Simulation summary

Crystal & Space group & Method & Result \\
\hline
tetragonal ScW2Al4 & I4/mmm & MS1 & unit-cell volume (Z = 2) 231.2 Å³; volume per atom 16.51 Å³ \\
trigonal Hf3Ta2NbN6 & P3m1 & PBEsol & unit cell volume (12 atoms) 130.3 Å³; volume per atom 10.85 Å³ \\
La2YRu3Si6 & C2/m & PBEsol & unit cell volume (24 atoms) 440.5 Å³ \\
defect chalcopyrite mercury gallium selenide & I-4 & r²SCANh & unit cell volume 364.0 Å³; number of atoms in the cell 14 \\
fluorite-type cobalt disilicide & Fm-3m & GFN1-xTB (tight binding) & unit cell volume (12 atoms) 164.1 Å³; volume per atom 13.68 Å³ \\
tetragonal MgNi4As2 & P42/mnm & r2SCAN & unit cell volume (Z = 2) 186.1 Å³; volume per atom 13.29 Å³ \\
orthorhombic Cu2ZnTiS4 & Pma2 & r2SCAN & volume of the conventional unit cell 331.7 Å³; number of formula units Z 2; volume per atom 20.73 Å³ \\
orthorhombic LaC8 & Fmmm & r2SCAN & cell volume V 399.2 Å³; number of atoms in the cell 36 \\
monoclinic In2B2PAs3 & Cm & PET-OMat-S (machine-learned potential) & unit cell volume 321.5 Å³; number of formula units Z 2 \\
trigonal barium cadmium tantalate & P-3m1 & SevenNet-0 (machine-learned potential) & conventional cell volume (Z = 1) 225.8 Å³; volume per atom 15.05 Å³ \\
monoclinic Na2Zn2O3 & P21/c & CHGNet 0.3.0 (machine-learned potential) & unit cell volume 187.1 Å³; number of formula units Z 2 \\
rhombohedral Na2AgTlBr6 & R3 & LDA & conventional cell volume (hexagonal axes, 30 atoms) 821.9 Å³ \\
cubic Ti5Cu3 & Im-3m & r2SCAN & conventional cell volume 236.3 Å³; number of formula units Z 2; volume per atom 14.77 Å³ \\
tetragonal tungsten trioxide & I4/mcm & r2SCAN & cell volume V (Z = 4) 213.4 Å³; volume per atom 13.34 Å³ \\
cubic In4As3Bi & P-43m & PBEsol & unit cell volume 243.6 Å³; number of atoms in the cell 8; volume per atom 30.45 Å³ \\
Mo2PtCo & P3m1 & MACE-MPA-0 (machine-learned potential) & unit-cell volume (Z = 1) 57.75 Å³ \\
rhombohedral Ga7P4As3 & R3m & vdW-DF-C09 & volume of the unit cell (hexagonal axes) 915.7 Å³; number of atoms in the cell 42 \\
1T-HfSe2 & P-3m1 & rev-vdW-DF2 & unit cell volume (Z = 1) 74.48 Å³; volume per atom 24.83 Å³ \\
Sb3GaS4Te2 & Cm & vdW-DF-C09 & cell volume 501.4 Å³; number of atoms in the cell 20 \\
trigonal Ga7AlN4P4 & P3m1 & r2SCAN & volume of the conventional unit cell (16 atoms) 249.8 Å³ \\
hexagonal AgCuAl2O4 & P-6m2 & r²SCAN+rVV10 & unit cell volume (Z = 1) 82.95 Å³; volume per atom 10.37 Å³ \\
monoclinic K4Si2As3P & Cm & r2SCAN & volume of the conventional unit cell 580.5 Å³; number of atoms in the cell 20 \\
GeSb2S4 & R3m & LDA & volume of the unit cell (hexagonal axes) 453.4 Å³; number of formula units Z 3 \\
trigonal Bi4Sb2S3 & P-3m1 & HSE06+D3(BJ) & volume of the conventional unit cell (Z = 1) 241.7 Å³; volume per atom 26.86 Å³ \\
orthorhombic Ca3AlSb3 & Pnma & r²SCAN+rVV10 & unit cell volume (Z = 4) 820.1 Å³ \\
ilmenite-type zinc metagermanate & R-3 & optB88-vdW & volume of the conventional unit cell (hexagonal axes) 310.6 Å³; number of atoms in the cell 30; volume per atom 10.35 Å³ \\
rhombohedral Zn5Se2Te3 & R3m & PBEsol & cell volume (hexagonal axes) 771.0 Å³; number of formula units Z 3 \\
wurtzite-stannite Cu2MgSiS4 & - & B3LYP & unit cell volume 316.3 Å³; number of atoms in the cell 16 \\
orthorhombic Sn2Si3CGe4 & Imm2 & PBEsol & volume of the conventional unit cell 424.6 Å³; number of atoms in the cell 20 \\
cubic RhZn & Pm-3m & LDA & unit cell volume 25.58 Å³; number of atoms in the cell 2 \\
monoclinic aluminum telluride & Cc & r2SCAN & cell volume 655.2 Å³; number of atoms in the cell 20; volume per atom 32.76 Å³ \\
Bi2SSe2 & Cm & PET-OMat-S+D3(BJ) (machine-learned potential) & volume of the unit cell (Z = 2) 274.2 Å³; volume per atom 27.42 Å³ \\